Calculated properties

| Crystal | Space group | System | Method | Remark | Result |
|---|---|---|---|---|---|
| TiMnCoSn | R-3m, rhombohedral | double counting: fixed, kelvin: 600 | PBEsol+DMFT at 600 K with a fixed double counting, paramagnetic | - | paramagnetic DMFT band gap 0.0 eV; DMFT quasiparticle mass enhancement m*/mb 1.5; DMFT-calculated electronic heat capacity coefficient per f.u. 4.0 mJ/(mol K²); largest long-lived local moment along one axis in paramagnetic DMFT 0.3 μ_B; maximum DMFT instantaneous local moment √⟨m_z²⟩ 1.92 μ_B |
| KLaBiFeO6 | C2/c, monoclinic | double counting: following, kelvin: 600 | PBEsol+DMFT at 600 K, paramagnetic | - | paramagnetic DMFT band gap 0.8 eV; largest long-lived local moment along one axis in paramagnetic DMFT 4.6 μ_B; maximum DMFT instantaneous local moment √⟨m_z²⟩ 4.63 μ_B |
| CrRuSbO6 | P42nm, tetragonal | double counting: following, kelvin: 1200 | PBEsol+DMFT at 1200 K, paramagnetic | - | paramagnetic DMFT band gap 0.5 eV; largest long-lived local moment along one axis in paramagnetic DMFT 2.9 μ_B; maximum DMFT instantaneous local moment √⟨m_z²⟩ 3.11 μ_B |
| SrLaRuO4 | I4mm, tetragonal | double counting: following, kelvin: 600 | PBEsol+DMFT at 600 K, paramagnetic | - | paramagnetic DMFT band gap 0.0 eV; DMFT quasiparticle mass enhancement m*/mb 1.8; DMFT-calculated electronic heat capacity coefficient per f.u. 22.8 mJ/(mol K²); largest long-lived local moment along one axis in paramagnetic DMFT 0.5 μ_B; maximum DMFT instantaneous local moment √⟨m_z²⟩ 1.36 μ_B |
| Ac2CoMnO6 | C2/m | double counting: following, kelvin: 600 | PBEsol+DMFT at 600 K, paramagnetic | - | paramagnetic DMFT band gap 2.2 eV; largest long-lived local moment along one axis in paramagnetic DMFT 3.0 μ_B; maximum DMFT instantaneous local moment √⟨m_z²⟩ 3.17 μ_B |
| KTl2PdCl5 | P4/mmm, tetragonal | double counting: following, kelvin: 600 | PBEsol+DMFT at 600 K, paramagnetic | - | paramagnetic DMFT band gap 0.0 eV; DMFT quasiparticle mass enhancement m*/mb 1.7; DMFT-calculated electronic heat capacity coefficient per f.u. 6.3 mJ/(mol K²); largest long-lived local moment along one axis in paramagnetic DMFT 0.4 μ_B; maximum DMFT instantaneous local moment √⟨m_z²⟩ 1.07 μ_B |
| Ti2SBr2 | C2/m, monoclinic | double counting: following, kelvin: 600 | PBEsol+DMFT at 600 K, paramagnetic | - | paramagnetic DMFT band gap 0.0 eV; DMFT quasiparticle mass enhancement m*/mb 1.6; DMFT-calculated electronic heat capacity coefficient per f.u. 12.2 mJ/(mol K²); largest long-lived local moment along one axis in paramagnetic DMFT 0.5 μ_B; maximum DMFT instantaneous local moment √⟨m_z²⟩ 1.67 μ_B |
| ReMn6Ir6 | I4/mmm, tetragonal | double counting: fixed, kelvin: 600 | PBEsol+DMFT at 600 K with a fixed double counting, paramagnetic | - | paramagnetic DMFT band gap 0.0 eV; largest long-lived local moment along one axis in paramagnetic DMFT 3.4 μ_B; maximum DMFT instantaneous local moment √⟨m_z²⟩ 3.61 μ_B |
| Tl2CuO4 | Cmce, orthorhombic | double counting: following, kelvin: 600 | PBEsol+DMFT at 600 K, paramagnetic | - | paramagnetic DMFT band gap 0.0 eV; largest long-lived local moment along one axis in paramagnetic DMFT 0.8 μ_B; maximum DMFT instantaneous local moment √⟨m_z²⟩ 0.94 μ_B |
| TbCrO4 | I41/a | double counting: following, kelvin: 600 | PBEsol+DMFT at 600 K, paramagnetic | 4f levels left out; 4f moments left out | paramagnetic DMFT band gap 0.0 eV; largest long-lived local moment along one axis in paramagnetic DMFT 0.9 μ_B; maximum DMFT instantaneous local moment √⟨m_z²⟩ 1.79 μ_B |
| Ba2NiPoO6 | Fm-3m | double counting: following, kelvin: 600 | PBEsol+DMFT at 600 K, paramagnetic | - | paramagnetic DMFT band gap 0.4 eV; largest long-lived local moment along one axis in paramagnetic DMFT 1.8 μ_B; maximum DMFT instantaneous local moment √⟨m_z²⟩ 1.83 μ_B |
| Hf2FeSi2 | Immm, orthorhombic | double counting: fixed, kelvin: 600 | PBEsol+DMFT at 600 K with a fixed double counting, paramagnetic | - | paramagnetic DMFT band gap 0.0 eV; DMFT quasiparticle mass enhancement m*/mb 1.4; DMFT-calculated electronic heat capacity coefficient per f.u. 10.1 mJ/(mol K²); largest long-lived local moment along one axis in paramagnetic DMFT 0.5 μ_B; maximum DMFT instantaneous local moment √⟨m_z²⟩ 1.85 μ_B |
| Heusler Ni2TiGa | Fm-3m, cubic | double counting: fixed, kelvin: 600 | PBEsol+DMFT at 600 K with a fixed double counting, paramagnetic | - | paramagnetic DMFT band gap 0.0 eV; DMFT quasiparticle mass enhancement m*/mb 1.3; DMFT-calculated electronic heat capacity coefficient per f.u. 10.3 mJ/(mol K²); largest long-lived local moment along one axis in paramagnetic DMFT 0.1 μ_B; maximum DMFT instantaneous local moment √⟨m_z²⟩ 1.60 μ_B |
| NiCoSe2 | P-4m2, tetragonal | double counting: fixed, kelvin: 600 | PBEsol+DMFT at 600 K with a fixed double counting, paramagnetic | - | paramagnetic DMFT band gap 0.0 eV; DMFT quasiparticle mass enhancement m*/mb 1.6; DMFT-calculated electronic heat capacity coefficient per f.u. 23.8 mJ/(mol K²); largest long-lived local moment along one axis in paramagnetic DMFT 0.7 μ_B; maximum DMFT instantaneous local moment √⟨m_z²⟩ 1.63 μ_B |
| NaCu3Co4O12 | Im-3 | double counting: fixed, kelvin: 600 | PBEsol+DMFT at 600 K with a fixed double counting, paramagnetic | - | paramagnetic DMFT band gap 0.0 eV; DMFT quasiparticle mass enhancement m*/mb 1.7; DMFT-calculated electronic heat capacity coefficient per f.u. 99.8 mJ/(mol K²); largest long-lived local moment along one axis in paramagnetic DMFT 0.5 μ_B; maximum DMFT instantaneous local moment √⟨m_z²⟩ 1.41 μ_B |
| Na2MnN2 | Ibam | double counting: following, kelvin: 600 | PBEsol+DMFT at 600 K, paramagnetic | - | paramagnetic DMFT band gap 0.0 eV; DMFT quasiparticle mass enhancement m*/mb 1.4; DMFT-calculated electronic heat capacity coefficient per f.u. 6.3 mJ/(mol K²); largest long-lived local moment along one axis in paramagnetic DMFT 0.4 μ_B; maximum DMFT instantaneous local moment √⟨m_z²⟩ 1.92 μ_B |
| RbMnCoH6 | Imma, orthorhombic | double counting: fixed, kelvin: 600 | PBEsol+DMFT at 600 K with a fixed double counting, paramagnetic | - | paramagnetic DMFT band gap 0.0 eV; largest long-lived local moment along one axis in paramagnetic DMFT 3.8 μ_B; maximum DMFT instantaneous local moment √⟨m_z²⟩ 3.94 μ_B |
| NiZr4S8 | C2/m, monoclinic | - | PBEsol+DMFT at 600 K with a fixed double counting, paramagnetic | - | paramagnetic DMFT band gap 0.0 eV; maximum DMFT instantaneous local moment √⟨m_z²⟩ 1.00 μ_B; largest long-lived local moment along one axis in paramagnetic DMFT 0.1 μ_B |
| VO | Pmmn, orthorhombic | double counting: following, kelvin: 600 | PBEsol+DMFT at 600 K, paramagnetic | - | paramagnetic DMFT band gap 2.3 eV; largest long-lived local moment along one axis in paramagnetic DMFT 2.8 μ_B; maximum DMFT instantaneous local moment √⟨m_z²⟩ 2.94 μ_B |
| Ti6Mn7H2 | C2/m | double counting: fixed, kelvin: 600 | PBEsol+DMFT at 600 K with a fixed double counting, paramagnetic | - | paramagnetic DMFT band gap 0.0 eV; DMFT quasiparticle mass enhancement m*/mb 1.4; DMFT-calculated electronic heat capacity coefficient per f.u. 49.6 mJ/(mol K²); largest long-lived local moment along one axis in paramagnetic DMFT 0.4 μ_B; maximum DMFT instantaneous local moment √⟨m_z²⟩ 2.04 μ_B |
| Ti4Sb2N | I4/mmm | double counting: fixed, kelvin: 600 | PBEsol+DMFT at 600 K with a fixed double counting, paramagnetic | - | paramagnetic DMFT band gap 0.0 eV; DMFT quasiparticle mass enhancement m*/mb 1.5; DMFT-calculated electronic heat capacity coefficient per f.u. 33.9 mJ/(mol K²); largest long-lived local moment along one axis in paramagnetic DMFT 0.5 μ_B; maximum DMFT instantaneous local moment √⟨m_z²⟩ 1.70 μ_B |
| TaMnB | P-62m, hexagonal | double counting: fixed, kelvin: 600 | PBEsol+DMFT at 600 K with a fixed double counting, paramagnetic | - | paramagnetic DMFT band gap 0.0 eV; DMFT quasiparticle mass enhancement m*/mb 1.3; DMFT-calculated electronic heat capacity coefficient per f.u. 3.3 mJ/(mol K²); largest long-lived local moment along one axis in paramagnetic DMFT 0.2 μ_B; maximum DMFT instantaneous local moment √⟨m_z²⟩ 1.84 μ_B |
| CsTi2OTe2 | P4/mmm, tetragonal | double counting: fixed, kelvin: 600 | PBEsol+DMFT at 600 K with a fixed double counting, paramagnetic | - | paramagnetic DMFT band gap 0.0 eV; DMFT quasiparticle mass enhancement m*/mb 1.7; DMFT-calculated electronic heat capacity coefficient per f.u. 11.2 mJ/(mol K²); largest long-lived local moment along one axis in paramagnetic DMFT 0.5 μ_B; maximum DMFT instantaneous local moment √⟨m_z²⟩ 1.59 μ_B |
| AgNi2O4 | P2/m, monoclinic | double counting: following, kelvin: 600 | PBEsol+DMFT at 600 K, paramagnetic | - | paramagnetic DMFT band gap 0.0 eV; largest long-lived local moment along one axis in paramagnetic DMFT 1.1 μ_B; maximum DMFT instantaneous local moment √⟨m_z²⟩ 1.49 μ_B |
| MnNiAs | Pnma, orthorhombic | double counting: fixed, kelvin: 600 | PBEsol+DMFT at 600 K with a fixed double counting, paramagnetic | - | paramagnetic DMFT band gap 0.0 eV; largest long-lived local moment along one axis in paramagnetic DMFT 3.7 μ_B; maximum DMFT instantaneous local moment √⟨m_z²⟩ 3.80 μ_B |
| Sc3Co2Si3 | Cmcm, orthorhombic | - | PBEsol+DMFT at 600 K with a fixed double counting, paramagnetic | - | paramagnetic DMFT band gap 0.0 eV; DMFT quasiparticle mass enhancement m*/mb 1.2; DMFT-calculated electronic heat capacity coefficient per f.u. 16.2 mJ/(mol K²); maximum DMFT instantaneous local moment √⟨m_z²⟩ 1.39 μ_B; largest long-lived local moment along one axis in paramagnetic DMFT 0.2 μ_B |
| LiCo5 | C2/m, monoclinic | double counting: fixed, kelvin: 600 | PBEsol+DMFT at 600 K with a fixed double counting, paramagnetic | - | paramagnetic DMFT band gap 0.0 eV; DMFT quasiparticle mass enhancement m*/mb 3.3; DMFT-calculated electronic heat capacity coefficient per f.u. 226.3 mJ/(mol K²); largest long-lived local moment along one axis in paramagnetic DMFT 1.1 μ_B; maximum DMFT instantaneous local moment √⟨m_z²⟩ 1.69 μ_B |
| YTi6Cl16 | P-3m1, trigonal | u: 4.2, double counting: following, kelvin: 600 | PBEsol+DMFT at 600 K with U = 4.2 eV, paramagnetic | - | paramagnetic DMFT band gap 0.0 eV; DMFT quasiparticle mass enhancement m*/mb 1.8; DMFT-calculated electronic heat capacity coefficient per f.u. 103.0 mJ/(mol K²); largest long-lived local moment along one axis in paramagnetic DMFT 0.5 μ_B; maximum DMFT instantaneous local moment √⟨m_z²⟩ 1.57 μ_B |
| perovskite YbCrO3 | - | valence: 3, double counting: following, kelvin: 600 | PBEsol+DMFT at 600 K with no 4f levels on trivalent Yb, paramagnetic | - | paramagnetic DMFT band gap 2.6 eV; largest long-lived local moment along one axis in paramagnetic DMFT 2.9 μ_B; maximum DMFT instantaneous local moment √⟨m_z²⟩ 3.04 μ_B |
| Li2Fe3Ni9BP6 | P-6, hexagonal | double counting: fixed, kelvin: 600 | PBEsol+DMFT at 600 K with a fixed double counting, paramagnetic | - | paramagnetic DMFT band gap 0.0 eV; DMFT quasiparticle mass enhancement m*/mb 2.1; DMFT-calculated electronic heat capacity coefficient per f.u. 84.2 mJ/(mol K²); largest long-lived local moment along one axis in paramagnetic DMFT 1.2 μ_B; maximum DMFT instantaneous local moment √⟨m_z²⟩ 2.11 μ_B |
| MnMoCl6 | P1 | u: 4.0, double counting: following, kelvin: 600 | PBEsol+DMFT at 600 K with U = 4 eV, paramagnetic | - | paramagnetic DMFT band gap 0.0 eV; largest long-lived local moment along one axis in paramagnetic DMFT 4.8 μ_B; maximum DMFT instantaneous local moment √⟨m_z²⟩ 4.80 μ_B |
| LaBiMn2O6 | R32, rhombohedral | u: 10.0, double counting: following, kelvin: 600 | PBEsol+DMFT at 600 K with U = 10 eV, paramagnetic | - | paramagnetic DMFT band gap 0.0 eV; largest long-lived local moment along one axis in paramagnetic DMFT 3.9 μ_B; maximum DMFT instantaneous local moment √⟨m_z²⟩ 4.04 μ_B |